{"formula": "orthorhombic WCoP", "sg": "Pnma", "xc": "DFT (r2SCAN)", "conventional cell volume [Å³]": 143.4, "number of atoms in the cell": 12}